{"compound": "molybdenum dioxydichloride", "space_group": "#12", "method": "PBE", "formation energy per atom [eV per atom]": -1.50, "experiment": "MoO2Cl2 (phase not stated): formation enthalpy -1.49 eV/atom (298 K)"}
{"compound": "ordered Al0.5In0.5BSb2", "space_group": "#115", "system": "1 + 1 superlattice", "method": "RPBE", "remark": "doubtful: it includes the strain energy of another functional's geometry", "formation energy per atom [eV per atom]": 0.35}
{"compound": "Ti3HfCN3", "space_group": "#99", "method": "SevenNet-l3i5 (machine-learned potential)", "formation energy per atom [eV per atom]": -1.58}
{"compound": "CsLaGeS4", "space_group": "#4", "method": "PBEsol", "formation energy per atom [eV per atom]": -1.36}